Within DFT-r2SCAN, ZnCu6Sc2 (#164) is found to have an energy above the hull (EAH) of 69 meV per atom, a cohesion energy of 3.83 eV per atom, a density of states at the Fermi energy of 0.49 per eV per atom, an unrenormalized Sommerfeld coefficient γ0 of 10.26 mJ/(mol K²) and a volumetric mass density of 6.92 g cm⁻³.
Pd3Bi (P63/mmc) was studied in DFT-r2SCAN, where its energy above the hull (EAH) equals 28 meV per atom, its cohesion energy equals 3.86 eV per atom, its density of states at the Fermi energy equals 0.68 per eV per atom, its unrenormalized Sommerfeld coefficient γ0 equals 6.40 mJ/(mol K²), its volumetric mass density equals 12.7 g cm⁻³ and its formation energy with SOC equals -0.155 eV per atom.
Within DFT-r2SCAN, Y7Rh2Se2 (Imm2) is found to have an energy above the hull (EAH) of 14 meV per atom, a cohesion energy of 5.17 eV per atom, a density of states at the Fermi energy of 0.57 per eV per atom, an unrenormalized Sommerfeld coefficient γ0 of 14.7 mJ/(mol K²) and a volumetric mass density of 5.92 g cm⁻³.
Within DFT-r2SCAN, Y8RhAu2 (C2/m) is found to have an energy above the hull (EAH) of 55 meV per atom, a cohesion energy of 4.63 eV per atom, a density of states at the Fermi energy of 0.64 per eV per atom, an unrenormalized Sommerfeld coefficient γ0 of 16.6 mJ/(mol K²), a volumetric mass density of 6.81 g cm⁻³ and a formation energy with SOC of -0.539 eV per atom.
Fe5V4Ta (#123) was studied in DFT-r2SCAN, where its energy above the hull (EAH) equals 87 meV per atom, its cohesion energy equals 5.04 eV per atom, its density of states at the Fermi energy equals 0.76 per eV per atom, its unrenormalized Sommerfeld coefficient γ0 equals 17.9 mJ/(mol K²), its volumetric mass density equals 8.48 g cm⁻³ and its formation energy with SOC equals -0.047 eV per atom.
Sr2La2Cu3FeO10 (Pbam) was studied in r2SCAN+U, where its energy above the hull (EAH) equals 5 meV per atom, its density of states at the Fermi energy equals 0.15 per eV per atom, its unrenormalized Sommerfeld coefficient γ0 equals 6.5 mJ/(mol K²) and its volumetric mass density equals 6.32 g cm⁻³.
NiRuSn4 (I4/mcm) was studied in DFT-r2SCAN, where its energy above the hull (EAH) equals 91 meV per atom, its cohesion energy equals 4.07 eV per atom, its density of states at the Fermi energy equals 0.41 per eV per atom, its unrenormalized Sommerfeld coefficient γ0 equals 5.82 mJ/(mol K²), its volumetric mass density equals 9.03 g cm⁻³ and its formation energy with SOC equals -0.067 eV per atom.
Y5AsTe5 (C2/m) was studied in r2SCAN+rVV10, where its energy above the hull (EAH) equals 17 meV per atom, its cohesion energy equals 5.09 eV per atom, its density of states at the Fermi energy equals 0.33 per eV per atom, its unrenormalized Sommerfeld coefficient γ0 equals 8.7 mJ/(mol K²), its volumetric mass density equals 5.77 g cm⁻³ and its formation energy with SOC equals -1.695 eV per atom.